{"formula": "IrFeSe3", "sg": "Cmc2_1", "xc": "SevenNet-l3i5 (machine-learned potential)", "volume of the unit cell (20 atoms) [Å³]": 348.4}
{"formula": "GeSiO4", "sg": "I-4", "xc": "revPBE", "cell volume [Å³]": 195.9, "number of formula units Z": 2}
{"formula": "Ge2Si", "sg": "I4_1/amd", "xc": "GFN1-xTB (tight binding)", "unit-cell volume (12 atoms) [Å³]": 282.8}
{"formula": "TiCaH5", "sg": "Imma", "xc": "DFT-PBEsol", "volume of the conventional unit cell (28 atoms) [Å³]": 301.3}